1. Rb3K2TeO6 (C2/m): r2SCAN magnitude of the spin contribution to the oxygen magnetic moment in the presence of SOC 0.15 μB, total spin magnetization with SOC 1.00 μB per formula unit
2. Na4Cr3USe8 (R-3m, no. 166): r2SCAN magnitude of the spin contribution to the chromium magnetic moment in the presence of SOC 3.21 μB, magnitude of the spin contribution to the uranium magnetic moment in the presence of SOC 2.00 μB, total spin magnetization with SOC 11.89 μB per formula unit
3. TlPbNpCl6 (P-31c): r²SCAN+U magnitude of the spin contribution to the neptunium magnetic moment in the presence of SOC 3.58 μB, total spin magnetization with SOC 3.88 μB per formula unit
4. Ac3Cu2GaO9 (P-3m1, no. 164): r2SCAN magnitude of the spin contribution to the copper magnetic moment in the presence of SOC 0.78 μB
5. Rb2Os3O5Cl7 (C2/c): r2SCAN magnitude of the spin contribution to the oxygen magnetic moment in the presence of SOC 0.12 μB
6. Bi2ZnVO6 (Cm, no. 8): r²SCAN+U magnitude of the spin contribution to the vanadium magnetic moment in the presence of SOC 0.72 μB
7. Fe2PdPt (Cmmm, no. 65): r2SCAN magnitude of the spin contribution to the iron magnetic moment in the presence of SOC 3.28 μB, magnitude of the spin contribution to the palladium magnetic moment in the presence of SOC 0.38 μB, magnitude of the spin contribution to the platinum magnetic moment in the presence of SOC 0.42 μB, total spin magnetization with SOC 7.08 μB per formula unit
8. Sc5IrPt4 (P4/mmm, no. 123): r2SCAN magnitude of the spin contribution to the iridium magnetic moment in the presence of SOC 0.18 μB, total spin magnetization with SOC 0.15 μB per formula unit
9. Ac2ScVO6 (P2_1/c, no. 14): r²SCAN+U magnitude of the spin contribution to the vanadium magnetic moment in the presence of SOC 1.50 μB
10. Ba2CuUO6 (I4/m, no. 87): r²SCAN+U magnitude of the spin contribution to the copper magnetic moment in the presence of SOC 0.68 μB
11. Co2Ir (Cm, no. 8): r2SCAN magnitude of the spin contribution to the iridium magnetic moment in the presence of SOC 0.50 μB, total spin magnetization with SOC 4.28 μB per formula unit
12. K2Cd2PuTe4 (C2/m): r²SCAN+rVV10 magnitude of the spin contribution to the plutonium magnetic moment in the presence of SOC 5.21 μB
13. K4CaPu3O12 (Im-3m, no. 229): r²SCAN+U magnitude of the spin contribution to the plutonium magnetic moment in the presence of SOC 1.79 μB, total spin magnetization with SOC 5.66 μB per formula unit
14. Sr2FeAmO6 (Fm-3m, no. 225): r²SCAN+U magnitude of the spin contribution to the iron magnetic moment in the presence of SOC 3.87 μB, magnitude of the spin contribution to the americium magnetic moment in the presence of SOC 3.91 μB, total spin magnetization with SOC 8.84 μB per formula unit
15. BaBiPtO6 (P312): r2SCAN magnitude of the spin contribution to the platinum magnetic moment in the presence of SOC 0.25 μB, total spin magnetization with SOC 0.78 μB per formula unit
16. Ba2BiPtO6 (Fm-3m, no. 225): r2SCAN magnitude of the spin contribution to the platinum magnetic moment in the presence of SOC 0.05 μB, total spin magnetization with SOC 0.14 μB per formula unit
17. Li2BiNpTe4 (P2/m): r²SCAN+rVV10 magnitude of the spin contribution to the neptunium magnetic moment in the presence of SOC 3.69 μB
18. V2O2IBr (Pmm2): r²SCAN+U+rVV10 magnitude of the spin contribution to the vanadium magnetic moment in the presence of SOC 1.53 μB
19. TlAg2TcCl8 (P-1, no. 2): r²SCAN+rVV10 magnitude of the spin contribution to the thallium magnetic moment in the presence of SOC 0.16 μB, magnitude of the spin contribution to the technetium magnetic moment in the presence of SOC 1.85 μB
20. SrLaBi (I4/mmm): r²SCAN+rVV10 magnitude of the spin contribution to the lanthanum magnetic moment in the presence of SOC 0.38 μB, total spin magnetization with SOC 0.68 μB per formula unit
21. HfFeRhIn (F-43m, no. 216): r2SCAN magnitude of the spin contribution to the iron magnetic moment in the presence of SOC 2.50 μB
22. LiTlNpI6 (P-31c, no. 163): r²SCAN+U magnitude of the spin contribution to the neptunium magnetic moment in the presence of SOC 3.03 μB, total spin magnetization with SOC 2.91 μB per formula unit
23. Ba2CeUO6 (C2/m, no. 12): r²SCAN+U magnitude of the spin contribution to the cerium magnetic moment in the presence of SOC 0.93 μB, magnitude of the spin contribution to the uranium magnetic moment in the presence of SOC 0.85 μB
24. Ra2FePuO6 (Fm-3m, no. 225): r²SCAN+U magnitude of the spin contribution to the iron magnetic moment in the presence of SOC 3.99 μB, magnitude of the spin contribution to the plutonium magnetic moment in the presence of SOC 2.82 μB, total spin magnetization with SOC 7.84 μB per formula unit